Boltzmann equation in PET-MAD, on a structure that the potential relaxed and DFT didn't gives the strontium gallium nitride Sr3GaN3 [No. 176] (temperature: 300) a MLIP-BTE fraction of phonon thermal conductivity arising from intermode tunneling at 300 K of 3 %, a 4-phonon scattering normalised by total scattering for heat-transporting modes at 300 K (phonon Boltzmann equation, MLFF) of 5 % and a phonon mean free path at 50% cumulative lattice thermal conductivity at 300 K (BTE, machine-learning potential) of 44.6 nm.